Zr2Al3Si2 [C2/m] by DFT (r2SCAN) -> shear modulus G 75.2 GPa, modulus of elasticity in tension 188 GPa, negative ratio of transverse to axial strain 0.25, theoretical density 4.54 g/cm³, bulk modulus of elasticity 127 GPa, universal elastic anisotropy index 0.29